1. SrSc4In5 [P4/mmm]: DFT (r2SCAN) perceptual lightness L* 79, CIELAB red-green coordinate a* 0.00, CIELAB yellow-blue coordinate b* 2, chroma C* 2
2. MgWNi₆ [P4/mmm, no. 123]: DFT (r2SCAN) perceptual lightness L* 84, CIELAB red-green coordinate a* 1, CIELAB yellow-blue coordinate b* -1, chroma C* 2
3. Ca4Pd2N [I4/mmm]: DFT (r2SCAN) perceptual lightness L* 73, CIELAB red-green coordinate a* 10, CIELAB yellow-blue coordinate b* 4, chroma C* 10
4. TiIr₆Al₅ [Immm, no. 71]: DFT (r2SCAN) perceptual lightness L* 72, CIELAB red-green coordinate a* 4, CIELAB yellow-blue coordinate b* -1, chroma C* 4
5. MoPd2Au [P4/mmm]: DFT (r2SCAN) perceptual lightness L* 80, CIELAB red-green coordinate a* -1, CIELAB yellow-blue coordinate b* -3, chroma C* 3
6. Ti₂VRh₉ [P4/mmm, no. 123]: DFT (r2SCAN) perceptual lightness L* 87, CIELAB red-green coordinate a* -1, CIELAB yellow-blue coordinate b* -3, chroma C* 3
7. Y2NiPt4Ga3 [P-4m2]: DFT (r2SCAN) perceptual lightness L* 80, CIELAB red-green coordinate a* -1, CIELAB yellow-blue coordinate b* 8, chroma C* 8
8. LaMgPtAu [R3m, no. 160]: DFT (r2SCAN) perceptual lightness L* 78, CIELAB red-green coordinate a* 0.00, CIELAB yellow-blue coordinate b* 16, chroma C* 16